First-principles data

Within DFT (r2SCAN), SnB2MoO6 in R-3 is found to have a density ρ of 4.786 g cm⁻³, an average distance from each atom to its closest neighbor of 1.556 Å, a lattice parameter along the a axis of 4.942 Å, a c of 16.35 Å and an average nearest-neighbor distance at the 6-coordinate Mo site of 2.037 Å.

LiIrNiGa in Imm2 was studied in DFT (r2SCAN), where its density ρ equals 11.25 g cm⁻³, its average distance from each atom to its closest neighbor equals 2.503 Å and its Li–neighbour distance averaged over the 8 closest atoms equals 2.504 Å.

Within DFT (r2SCAN), amorphous Fe67B19Nb7Ti7 (remark: a learned potential made the glass) is found to have a density ρ of 7.24 g cm⁻³.

Ho2CuB8O16 in No. 55 was studied in DFT (r2SCAN), where its density ρ equals 4.65 g cm⁻³.

Within r2SCAN+rVV10, SnIrO4 in I41md is found to have a density ρ of 9.15 g cm⁻³, an energy relative to competing phases of 67 meV per atom, a crystal binding energy relative to isolated atoms of 5.15 eV per atom and a total DOS at the Fermi energy of 0.13 per eV per atom.

CrRhSn2 in No. 38 was studied in DFT (r2SCAN), where its density ρ equals 8.05 g cm⁻³, its energy relative to competing phases equals 120 meV per atom, its crystal binding energy relative to isolated atoms equals 4.05 eV per atom and its total DOS at the Fermi energy equals 0.38 per eV per atom.

Within r2SCAN+U, Mg2MnIrO6 in R3 is found to have a density ρ of 6.44 g cm⁻³.

BaAu4 in No. 139 was studied in DFT (r2SCAN), where its density ρ equals 12.6 g cm⁻³.